Computed values

Q: What does LDA give for Cu4Ga (space group I-42m, tetragonal)?
A: The density of electronic states g(E) within roughly 0.2 eV on either side of the Fermi level is 0.386 states/eV per atom.

Q: What does HSE06 give for PtTa (space group Cmcm, orthorhombic) ((010) biaxial strain, ε = -1.5%)?
A: The density of electronic states g(E) within roughly 0.2 eV on either side of the Fermi level is 0.559 states/eV per atom, the Fermi velocity averaged over the Fermi surface is 4.413 10⁵ m/s, the elastic strain energy is 11.34 meV per atom and the avg. in-plane stress (+ = tension) is -6.760 GPa.

Q: What does HSE06 give for HfNiSi3 (space group P2/m, monoclinic) ((100) biaxial strain, ε = +1.6%)?
A: The density of electronic states g(E) within roughly 0.2 eV on either side of the Fermi level is 0.158 states/eV per atom, the elastic strain energy is 8.036 meV per atom and the avg. in-plane stress (+ = tension) is 5.366 GPa.

Task: estimate the TM result for FeB-type BMn (space group Pnma, orthorhombic) ((100) biaxial strain, ε = +1%).
Answer: density of electronic states g(E) within roughly 0.2 eV on either side of the Fermi level 0.397 states/eV per atom, spin polarization near EF 26.30 % and largest local magnetic moment (spin contribution) 2.033 μB

Measurements on CrTe (P63/mmc) find an ordered moment of 2.45 μB (NiAs type, for Cr) and a magnetic anisotropy constant of -0.15 MJ/m³ (hexagonal, 283 K, K1).
Task: estimate the LDA result for NiAs-type CrTe.
Answer: density of electronic states g(E) within roughly 0.2 eV on either side of the Fermi level 0.763 states/eV per atom, Fermi velocity averaged over the Fermi surface 3.450 10⁵ m/s, spin polarization near EF -1.47 %, largest local magnetic moment (spin contribution) 2.547 μB, MAE (positive for easy axis) -0.213 meV per atom and magnetocrystalline anisotropy constant K (K > 0 for an easy axis) -1.782 MJ/m³

Task: estimate the r2SCAN result for IrNi7 (space group Fm-3m, cubic).
Answer: density of electronic states g(E) within roughly 0.2 eV on either side of the Fermi level 1.259 states/eV per atom, spin polarization near EF -70.36 % and largest local magnetic moment (spin contribution) 0.892 μB

Q: What does PBEsol give for AuIn2PtTi2 (space group P-6m2, hexagonal)?
A: The density of electronic states g(E) within roughly 0.2 eV on either side of the Fermi level is 0.796 states/eV per atom, the Hill shear modulus is 44.98 GPa, the Young's modulus (Voigt–Reuss–Hill average) is 122.3 GPa, the elastic modulus C11 is 236.1 GPa, the elastic modulus C12 is 148.8 GPa and the elastic modulus C13 is 79.95 GPa.

Task: estimate the WC result for Co5Pd (space group P-3m1, trigonal).
Answer: density of electronic states g(E) within roughly 0.2 eV on either side of the Fermi level 1.099 states/eV per atom, spin polarization near EF -71.68 % and largest local magnetic moment (spin contribution) 1.841 μB

Task: estimate the HSE06 result for LaCuO3 (space group R-3c) (+1% biaxial strain in the (0001) plane, other dimensions held).
Answer: density of electronic states g(E) within roughly 0.2 eV on either side of the Fermi level 0.165 states/eV per atom

Q: What does r2SCAN give for CaIn2Ni3 (space group P6/mmm, hexagonal)?
A: The density of electronic states g(E) within roughly 0.2 eV on either side of the Fermi level is 0.406 states/eV per atom, the ħω_p (directional average) is 4.509 eV, the Drude plasma frequency for light polarized in the basal plane is 2.660 eV, the intraband plasma frequency ωp (E ∥ c) is 6.844 eV, the direction-averaged ρλ is 16.02 10⁻¹⁶ Ω m² and the basal-plane ρλ is 34.54 10⁻¹⁶ Ω m².

Task: estimate the PBEsol+SOC result for blue gold (AuIn2) (uniaxially strained by +0.75% along [110]).
Answer: density of electronic states g(E) within roughly 0.2 eV on either side of the Fermi level 0.351 states/eV per atom and Fermi velocity averaged over the Fermi surface 11.07 10⁵ m/s

Task: estimate the AM05 result for CV2 (space group P-3m1, trigonal).
Answer: density of electronic states g(E) within roughly 0.2 eV on either side of the Fermi level 0.554 states/eV per atom